| compound | space group | theory | remark | result |
|---|---|---|---|---|
| cadmium phosphide (Cd3P2) | P-3m1 | PET-MAD-S 1.6 (machine-learned potential) | - | cell volume V (Z = 1) 107.2 Å³ |
| ZrTiN2 | P-6m2 | r²SCAN | - | conventional cell volume 43.27 Å³; number of formula units Z 1 |
| ordered Ga0.5Al1.5O3 | R3 | SevenNet-l3i5 (machine-learned potential) | - | cell volume V (hexagonal axes) 271.9 Å³; number of atoms in the cell 30 |
| Ni2Cu9As3 | Amm2 | GGA-PBE | - | unit cell volume 356.7 Å³; number of formula units Z 2; volume per atom 12.74 Å³ |
| LiV2O2F2 | I41md | r2SCAN+U | - | unit cell volume 313.6 Å³; number of atoms in the cell 28; volume per atom 11.20 Å³ |
| Co2CrMnZr2 | Cmcm | r²SCAN | doubtful: it relaxed to a cell whose proportions differ from the given one's by over 8% | volume of the conventional unit cell (Z = 4) 363.2 Å³; volume per atom 15.13 Å³ |
| Br2ClSc | P1 | r2SCAN+D3(BJ) | - | cell volume V (Z = 2) 231.4 Å³; volume per atom 28.92 Å³ |
| LaN4Zr2 | Pnma | r²SCAN | - | cell volume (Z = 4) 383.3 Å³; volume per atom 13.69 Å³ |
| AgLaPb | P6_3mc | r²SCAN | - | cell volume (Z = 2) 165.7 Å³ |
| BaAu6Ge3 | R3 | r²SCAN | - | unit cell volume (hexagonal axes, Z = 3) 664.8 Å³ |
| INaSrTe | R3m | GGA-PBEsol | - | unit cell volume (hexagonal axes) 428.7 Å³; number of formula units Z 3 |
| CsInRaTe3 | Cmcm | GGA-PBE | - | unit cell volume 1185 Å³; number of formula units Z 4 |